With r2SCAN with HSE06 band edges, we obtain for an O self-interstitial in SrSnO<sub>3</sub> (#63) (at the allowed chemical potentials that minimize its formation energy) (remark: further charges may be stable) a defect formation energy at mid-gap of 2.98 eV.